DFT results

Task: estimate the PBEsol+DMFT result for FeZn₂Al₃Ga₃ (space group P6̄2m, no. 189).
Answer: electronic specific heat coefficient 8.766 mJ/(mol K²)

Q: What does r2SCAN give for NbPt₉In₂ (space group P4/mmm, no. 123)?
A: The distance to the convex hull is 0.0 meV per atom, the atomisation energy per atom is 5.77 eV per atom, the density of states at the Fermi level is 0.38 per eV per atom, the bare electronic specific heat coefficient γ is 10.7 mJ/(mol K²), the ρ_calc is 17.97 g cm⁻³ and the ΔEf with SOC is -0.541 eV per atom.